crystal & symmetry & method & bulk modulus B0 [GPa] & experiment \\
\hline
Gd3Ga5O12 & Ia-3d & r2SCAN0 & 185 & bulk modulus 171.9 GPa (garnet, single crystal, 298 K, Hill average of single-crystal constants, adiabatic, ultrasonic pulse) \\